DFT results

With r²SCAN, we obtain for η-W$_3$Mn$_3$C a cell volume (Z = 16) of 1429 Å³.
Calculations on Ac2SbI3 (space group Pc) with r²SCAN+D4 yield a cell volume of 523.2 Å³ and a number of atoms in the cell of 12.
Calculations on YScCuAg (space group F$\bar{4}$3m) with PBEsol yield a cell volume of 318.1 Å³ and a number of atoms in the cell of 16.
Calculations on fcc La (space group Fm-3m) with PBEsol yield a cell volume (4 atoms) of 136.5 Å³.
With PET-OMat-S (machine-learned potential), we obtain for Pd3Mg7 (space group Im-3m) a cell volume of 812.7 Å³ and a number of formula units Z of 4.
With r²SCAN+rVV10, we obtain for CrCl$_3$ (space group P6$_3$/mcm) a cell volume (Z = 2) of 185.8 Å³ and a volume per atom of 23.23 Å³.
With rev-vdW-DF2, we obtain for Lu2O2IBr (space group P4/nmm) a cell volume (12 atoms) of 254.0 Å³.
With vdW-DF-C09, we obtain for NaBrF6 (space group R-3) a cell volume (hexagonal axes) of 310.4 Å³ and a number of formula units Z of 3.
With PBE, we obtain for ordered Ga$_{0.5}$Al$_{0.5}$Sb$_{0.75}$As$_{0.25}$ (space group R3m) a cell volume (hexagonal axes) of 685.0 Å³, a number of atoms in the cell of 24 and a volume per atom of 28.54 Å³.
Calculations on Co$_2$Al$_3$ (space group I4/mmm) with TM yield a cell volume of 120.4 Å³ and a number of formula units Z of 2.
With PBEsol, we obtain for ScGa$_2$Al$_3$N$_6$ (space group Cm) a cell volume (24 atoms) of 272.5 Å³.
With LDA, we obtain for Li4OBrI (space group I4mm) a cell volume (14 atoms) of 220.2 Å³.
With MACE-MPA-0 (machine-learned potential), we obtain for PtPdNi$_3$ (space group Imm2) a cell volume (10 atoms) of 129.6 Å³.
With r²SCAN+rVV10, we obtain for Lu$_5$Hg$_2$N$_5$ (space group I4/mmm) a cell volume of 380.9 Å³ and a number of atoms in the cell of 24.
With r²SCAN+U+rVV10, we obtain for SrMnBr$_4$ (space group P2/m) a cell volume (Z = 1) of 189.2 Å³ and a volume per atom of 31.54 Å³.
With PBEsol, we obtain for NaAlAsH (space group P6$_3$mc) a cell volume of 147.6 Å³ and a number of formula units Z of 2.